Calculated properties

When a (10$\bar{1}$3)-oriented wurtzite MnN surface is calculated with DFT-r2SCAN, the surface energy is 1.62 J/m².

When BaHfGe2O7 (space group C2) (at 300 K) is calculated with DFT-r2SCAN, the a-axis lattice thermal conductivity of a single 100 nm grain is 3.3 W/(m K), the lattice contribution to the thermal conductivity along b within one grain of size 100 nm is 2.1 W/(m K) and the κ$_{L}$ along c in a single 100 nm grain is 3.5 W/(m K).

We ran DFT-HSE06 on YbMgCdP2 (space group P3m1) and found that its computed minimum vertical gap between the valence and conduction bands is 1.47 eV, its computed E$_{gap}$ with SO coupling is 0.93 eV and its computed minimum direct band gap with spin-orbit coupling is 1.15 eV.

When SnGaCo (space group C2/m, no. 12) is calculated with DFT-r2SCAN, the atomic volume is 16.2 Å³/atom.

We ran r2SCAN+rVV10 on In$_{2}$Ba$_{3}$P$_{4}$ (space group C2/c, no. 15) (300 K) and found that its 50% thermal conductivity accumulation frequency at 100 nm grain size is 38 cm^-1 and its 90% thermal conductivity accumulation frequency at 100 nm grain size is 107 cm^-1.

When Rb2CeYS4 (space group P2/m) is calculated with r2SCAN+rVV10, the zz component of the Y electric-field-gradient tensor in its principal axis system is 2.43 ×10²¹ V/m² and the asymmetry parameter of the electric field gradient at Y is 0.01.

We ran DFT-HSE06 on K$_{6}$SBr$_{2}$Cl$_{2}$ (space group C2/m, no. 12) and found that its computed minimum vertical gap between the valence and conduction bands is 2.84 eV and its computed E$_{gap}$ with SO coupling is 2.84 eV.

When C$_{12}$H$_{42}$Cl$_{14}$N$_{6}$Pb (space group P$\bar{1}$, no. 2) is calculated with r2SCAN+rVV10, the computed band gap E$_{g}$ is 4.44 eV.

When MgHgSe2 (space group Pmn21) is calculated with r2SCAN+rVV10, the Pugh's ratio B/G is 3.59, the v$_{l}$ is 3.47 km/s, the transverse speed of sound is 1.57 km/s, the v$_{m}$ is 1.77 km/s, the Debye characteristic temperature is 174 K and the minimum lattice contribution to the thermal conductivity is 0.40 W/(m K).

We ran r2SCAN with HSE06 band edges on O on P's site in IrP2 (space group P21/c) (site 4e at 0.34 0.62 0.13, in the growth that favours it most) (remark: further charges may be stable) and found that its defect formation enthalpy with the Fermi energy at midgap is 1.64 eV.

We ran r2SCAN with HSE06 band edges on Ga on BP(001) (remark: this method failed a lab check: a barrier's change between two contacts on one III–V crystal; this method failed a lab check: a barrier's change between two nitrides or other such compounds on Si or Ge) and found that its Schottky barrier height for electrons is 0.77 eV and its Schottky barrier height for holes is 1.18 eV.

We ran r2SCAN+U on TiVO4 (space group Cmmm) and found that its mean local plus induced spin moment per V atom is 1 μ_B.

We ran PBEsol+SOC on Mo$_\text{V}$ in VMg$_{3}$O$_{4}$ (space group Pm$\bar{3}$m, no. 221) (1-in-4 replacement) and found that its cell spin magnetic moment is 0.960 μ_B, its maximum local spin moment is 2.427 μ_B and its largest orbital moment magnitude on any atom is 0.083 μ_B.

When Mg$_\text{Cu}$ in stannite-type CdCu$_{2}$GeTe$_{4}$ is calculated with r2SCAN+rVV10 with HSE06 band edges, the E(+1/0) - E$_{VBM}$ is 0.67 eV and the E$_{CBM}$ - E(+1/0) is 0.02 eV.

When IrLa$_{4}$Si$_{3}$ (space group Pmm2, no. 25) is calculated with DFT-r2SCAN, the nearest-neighbour Ir–Si distance is 2.48 Å, the shortest Si–Si bond length is 2.49 Å, the nearest-neighbour La–Ir distance is 3.10 Å and the nearest-neighbour La–Si distance is 3.12 Å.

We ran DFT-r2SCAN on ordered Ga$_{1.125}$Al$_{0.875}$O$_{3}$ (space group Pm, no. 6) and found that its formation energy per atom is -2.62 eV per atom.

When CaGe$_{4}$O$_{9}$ (space group C2, no. 5) is calculated with GW (G0W0 from r2SCAN), the computed E$_{g}$ (direct) is 5.790 eV.

We ran DFT-PBEsol on PtCo (space group Pmma, no. 51) and found that its current-weighted electron mean free path at 300 K is 28 nm and its net majority-spin polarisation of the electric current is 71 %.

When URb$_{2}$Br$_{2}$Cl$_{4}$ (space group C2/m, no. 12) is calculated with r2SCAN+U, the n(Rb 4p) per atom summed over filled states is 6.0, the occupied Rb 4p band center relative to the valence band maximum is -10.04 eV, the n(U 6d) per atom summed over filled states is 2.2, the n(U 5f) per atom summed over filled states is 2.8, the occupied U 5f band center relative to the valence band maximum is -0.78 eV and the n(Br 4p) per atom summed over filled states is 5.4.

When paramontroseite VO$_{2}$ is calculated with DFT-r2SCAN, the Curie transition temperature is 618 K, the mean-field ordering temperature is 910 K, the paramagnetic Curie temperature θ$_{p}$ is 910 K and the energy span of the magnon dispersion is 695 meV. In the lab, VO2 (rutile, P42/mnm) shows a Curie-Weiss temperature of -720 K (magnetic susceptibility).

We ran DFT-r2SCAN on ordered Ba$_{0.5}$Sr$_{0.5}$AgO$_{2}$ (space group I4/mmm, no. 139) and found that its n(Ag 4d) per atom summed over filled states is 9.4, its occupied Ag 4d band centre relative to E$_{F}$ is -4.18 eV, its n(Ba 5p) per atom summed over filled states is 5.9, its occupied Ba 5p band centre relative to E$_{F}$ is -11.03 eV, its n(O 2p) per atom summed over filled states is 5.2 and its occupied O 2p band centre relative to E$_{F}$ is -2.47 eV.

When Sc$_{5}$SbTe$_{4}$ (space group I4/m, no. 87) is calculated with r2SCAN+rVV10, the density of states at the Fermi level with spin-orbit coupling is 0.68 per eV per atom.

When RbPbLaBr6 (space group P-31c) is calculated with r2SCAN+rVV10 shifted to the HSE06 gap, the zero-frequency electronic refractive index is 1.81, the electronic dielectric constant is 3.29, the real refractive index (589 nm) is 1.86, the optical anisotropy Δn in the long-wavelength limit is 0.035, the optical anisotropy Δn (589 nm) is 0.040 and the Abbe no. is 26.

When ZrHf$_{7}$O$_{16}$ (space group I$\bar{4}$m2, no. 119) is calculated with DFT-HSE06, the electronic dielectric constant is 4.48, the n is 2.12, the birefringence is 0.094, the normal-incidence reflectivity from ε$_{∞}$ is 0.128 and the α$_{el}$ is 34.2 Å³ per formula unit.